{"formula": "Sn₃ZnIr₂Ba₂", "sg": "Cm", "xc": "DFT (r2SCAN)", "energy above the ground-state hull [meV per atom]": 40, "cohesive energy [eV per atom]": 4.23, "density of states at the Fermi level [per eV per atom]": 0.43, "bare electronic specific heat coefficient γ [mJ/(mol K²)]": 8.08, "ρ [g/cm3]": 8.63, "formation energy per atom including spin-orbit coupling [eV per atom]": -0.528}
{"formula": "Zr4MoRu3", "sg": "P4/mmm", "xc": "DFT (r2SCAN)", "energy above the ground-state hull [meV per atom]": 42, "cohesive energy [eV per atom]": 6.43, "density of states at the Fermi level [per eV per atom]": 0.53, "bare electronic specific heat coefficient γ [mJ/(mol K²)]": 9.92, "ρ [g/cm3]": 9.00}
{"formula": "Pt₄Sr₃Ge₂", "sg": "C2/m", "xc": "DFT (r2SCAN)", "energy above the ground-state hull [meV per atom]": 77, "cohesive energy [eV per atom]": 4.89, "density of states at the Fermi level [per eV per atom]": 0.38, "bare electronic specific heat coefficient γ [mJ/(mol K²)]": 8.19, "ρ [g/cm3]": 9.40, "formation energy per atom including spin-orbit coupling [eV per atom]": -0.871}
{"formula": "Ga₂PdMg", "sg": "Cmcm", "xc": "DFT (r2SCAN)", "energy above the ground-state hull [meV per atom]": 0.0, "cohesive energy [eV per atom]": 3.35, "density of states at the Fermi level [per eV per atom]": 0.28, "bare electronic specific heat coefficient γ [mJ/(mol K²)]": 2.64, "ρ [g/cm3]": 6.63}
{"formula": "Ag3In2Ga2", "sg": "C2/m", "xc": "DFT (r2SCAN)", "energy above the ground-state hull [meV per atom]": 60, "cohesive energy [eV per atom]": 2.71, "density of states at the Fermi level [per eV per atom]": 0.30, "bare electronic specific heat coefficient γ [mJ/(mol K²)]": 4.90, "ρ [g/cm3]": 8.17}
{"formula": "InAg₂Ti", "sg": "P2/m", "xc": "PBEsol+DMFT", "electronic specific heat coefficient C_el/T [mJ/(mol K²)]": 8.800}
{"formula": "MgZnTe2", "sg": "Pna21", "xc": "r2SCAN+rVV10", "constant-volume heat capacity (Cv, 50 K) [J/(mol K)]": 40.0, "constant-volume heat capacity (Cv, 100 K) [J/(mol K)]": 69.2, "constant-volume heat capacity (Cv, 200 K) [J/(mol K)]": 89.6, "constant-volume heat capacity (Cv, 298 K) [J/(mol K)]": 94.8, "constant-volume heat capacity (Cv, 600 K) [J/(mol K)]": 98.4, "constant-volume heat capacity (Cv, 1000 K) [J/(mol K)]": 99.2}
{"formula": "MgCdO2", "sg": "R-3m", "xc": "PET-OMAD-S (machine-learned potential)", "entropy at 298.15 K [J/(mol K)]": 85.88}
{"formula": "W₂VN₃", "sg": "Cm", "xc": "PBEsol+DMFT", "electronic specific heat coefficient C_el/T [mJ/(mol K²)]": 9.750}
{"formula": "NbTaHf₂S₄Se₄", "sg": "C2/m", "xc": "PBEsol+DMFT", "electronic specific heat coefficient C_el/T [mJ/(mol K²)]": 13.16}
{"formula": "Ti₂CoS₄ (001)", "sg": "C2/m", "case": "thickness t = 10.2 Å", "xc": "PBEsol+DMFT", "electronic specific heat coefficient C_el/T [mJ/(mol K²)]": 17.983}
{"formula": "MoSiC₂", "sg": "P3m1", "xc": "PBEsol+DMFT", "electronic specific heat coefficient C_el/T [mJ/(mol K²)]": 5.820}
{"formula": "GaZnGeN₃", "sg": "P2₁", "xc": "r2SCAN, harmonic", "upper-to-lower edge frequency ratio of the lowest phonon band gap (r2SCAN, 1 if no gap)": 1.37, "DFT-r2SCAN zero point energy [meV per atom]": 77.6, "vibrational contribution to the entropy at 298 K using the r²SCAN functional [J/(mol K)]": 99.6}
{"formula": "HfCuZn", "sg": "P-6m2", "xc": "DFT (r2SCAN)", "energy above the ground-state hull [meV per atom]": 64, "cohesive energy [eV per atom]": 4.10, "density of states at the Fermi level [per eV per atom]": 0.73, "bare electronic specific heat coefficient γ [mJ/(mol K²)]": 5.13, "ρ [g/cm3]": 10.84, "formation energy per atom including spin-orbit coupling [eV per atom]": -0.191}
{"formula": "Ta₅TiC₆", "sg": "C2/m", "xc": "DFT (r2SCAN)", "energy above the ground-state hull [meV per atom]": 0.0, "cohesive energy [eV per atom]": 8.29, "density of states at the Fermi level [per eV per atom]": 0.31, "bare electronic specific heat coefficient γ [mJ/(mol K²)]": 8.8, "ρ [g/cm3]": 12.94, "formation energy per atom including spin-orbit coupling [eV per atom]": -0.767}
{"formula": "InRh₂Mg₃", "sg": "Cmmm", "xc": "DFT (r2SCAN)", "energy above the ground-state hull [meV per atom]": 86, "cohesive energy [eV per atom]": 3.45, "density of states at the Fermi level [per eV per atom]": 0.40, "bare electronic specific heat coefficient γ [mJ/(mol K²)]": 5.64, "ρ [g/cm3]": 6.42}
{"formula": "CrAsSe4", "sg": "C2/m", "xc": "r2SCAN+rVV10", "vibrational entropy at 50 K [J/(mol K)]": 25.8, "vibrational entropy at 100 K [J/(mol K)]": 77.4, "vibrational entropy at 200 K [J/(mol K)]": 160.8, "vibrational entropy at 298 K [J/(mol K)]": 216.0, "vibrational entropy at 600 K [J/(mol K)]": 318.0, "vibrational entropy at 1000 K [J/(mol K)]": 393.6}
{"formula": "AuSn₂:Ni (2 Ni_Au per 8 Au sites)", "xc": "DFT (r2SCAN)", "relative formation volume ΔV_f/V_elements [%]": -0.189, "formation enthalpy [eV/atom]": -0.163, "ΔE vs. competing phases [eV/atom]": 0.013}
{"formula": "CoMnSb₂", "sg": "Pmma", "xc": "DFT (r2SCAN)", "energy above the ground-state hull [meV per atom]": 106, "cohesive energy [eV per atom]": 3.34, "density of states at the Fermi level [per eV per atom]": 0.47, "bare electronic specific heat coefficient γ [mJ/(mol K²)]": 4.48, "ρ [g/cm3]": 7.81, "formation energy per atom including spin-orbit coupling [eV per atom]": -0.073}
{"formula": "CoTa", "sg": "Pm3̄m", "xc": "PBEsol+DMFT", "remark": "not the ground state", "electronic specific heat coefficient C_el/T [mJ/(mol K²)]": 13.528}
{"formula": "YHfNi2Al4", "sg": "Amm2", "xc": "DFT (r2SCAN)", "energy above the ground-state hull [meV per atom]": 29, "cohesive energy [eV per atom]": 4.91, "density of states at the Fermi level [per eV per atom]": 0.26, "bare electronic specific heat coefficient γ [mJ/(mol K²)]": 4.88, "ρ [g/cm3]": 6.26, "formation energy per atom including spin-orbit coupling [eV per atom]": -0.637}
{"formula": "Cr₂La₂C₃", "sg": "C2/m", "xc": "DFT (r2SCAN)", "energy above the ground-state hull [meV per atom]": 42, "cohesive energy [eV per atom]": 5.57, "density of states at the Fermi level [per eV per atom]": 0.42, "bare electronic specific heat coefficient γ [mJ/(mol K²)]": 6.93, "ρ [g/cm3]": 6.64}
{"formula": "LaCaSr₂Se₄", "sg": "P2/m", "xc": "r2SCAN+rVV10", "energy above the ground-state hull [meV per atom]": 43, "cohesive energy [eV per atom]": 4.95, "density of states at the Fermi level [per eV per atom]": 0.26, "bare electronic specific heat coefficient γ [mJ/(mol K²)]": 4.96, "ρ [g/cm3]": 4.88}
{"formula": "Sc₃Y₅Se₈", "sg": "R3̄m", "xc": "DFT (r2SCAN)", "energy above the ground-state hull [meV per atom]": 27, "cohesive energy [eV per atom]": 5.22, "density of states at the Fermi level [per eV per atom]": 0.53, "bare electronic specific heat coefficient γ [mJ/(mol K²)]": 20.0, "ρ [g/cm3]": 5.56}
{"formula": "MnRbF₄", "sg": "P2₁/c", "xc": "r2SCAN+U", "vibrational entropy at 50 K [J/(mol K)]": 20.4, "vibrational entropy at 100 K [J/(mol K)]": 58.8, "vibrational entropy at 200 K [J/(mol K)]": 124.8, "vibrational entropy at 298 K [J/(mol K)]": 172.8, "vibrational entropy at 600 K [J/(mol K)]": 268.8, "vibrational entropy at 1000 K [J/(mol K)]": 343.2}
{"formula": "Ti₄GeBi₂", "sg": "I4/mcm", "xc": "DFT (r2SCAN)", "energy above the ground-state hull [meV per atom]": 16, "cohesive energy [eV per atom]": 4.31, "density of states at the Fermi level [per eV per atom]": 0.89, "bare electronic specific heat coefficient γ [mJ/(mol K²)]": 14.63, "ρ [g/cm3]": 8.14, "formation energy per atom including spin-orbit coupling [eV per atom]": -0.402}
{"formula": "CuNi₁₄Ge", "sg": "Amm2", "xc": "DFT (r2SCAN)", "energy above the ground-state hull [meV per atom]": 47, "cohesive energy [eV per atom]": 4.57, "density of states at the Fermi level [per eV per atom]": 1.05, "bare electronic specific heat coefficient γ [mJ/(mol K²)]": 39.7, "ρ [g/cm3]": 9.26}
{"formula": "RhRu₃V₄", "sg": "P4/mmm", "xc": "DFT (r2SCAN)", "energy above the ground-state hull [meV per atom]": 69, "cohesive energy [eV per atom]": 5.67, "density of states at the Fermi level [per eV per atom]": 0.79, "bare electronic specific heat coefficient γ [mJ/(mol K²)]": 14.88, "ρ [g/cm3]": 9.34}
{"formula": "ScLaO₃", "sg": "P2₁/m", "xc": "DFT (PBEsol)", "frequency of the lowest Γ-point optical mode (negative values denote imaginary frequencies) [cm-1]": 104.2, "one-third of the trace of the high-frequency dielectric tensor": 4.242, "orientation-averaged linear thermal expansion coefficient α_L(300 K) [ppm/K]": 7.708, "heat-capacity-weighted average of the mode Grüneisen parameters at 300 K": 0.904, "constant-pressure heat capacity (Cp) at 300 K [J/(mol K)]": 101.40, "entropy at 298.15 K [J/(mol K)]": 106.05}
{"formula": "Au₄Ir₃NiLa₈", "sg": "R3̄m", "xc": "DFT (r2SCAN)", "energy above the ground-state hull [meV per atom]": 52, "cohesive energy [eV per atom]": 5.22, "density of states at the Fermi level [per eV per atom]": 0.53, "bare electronic specific heat coefficient γ [mJ/(mol K²)]": 20.0, "ρ [g/cm3]": 9.47, "formation energy per atom including spin-orbit coupling [eV per atom]": -0.748}
{"formula": "Al₄Fe₅Si", "sg": "P4/mmm", "xc": "PBEsol+DMFT", "electronic specific heat coefficient C_el/T [mJ/(mol K²)]": 46.27}
{"formula": "Mo3VS8", "sg": "P-6m2", "xc": "PBEsol+DMFT", "electronic specific heat coefficient C_el/T [mJ/(mol K²)]": 11.99}